Computed values

| formula | symmetry | functional | theoretical energy gap [eV] |
|---|---|---|---|
| Mg2SnSiP4 | I-4 | G0W0 with spin-orbit coupling | 2.56 |
| K3CaMn2Br9 | P-3m1 | r2SCAN+U+rVV10 | 4.31 |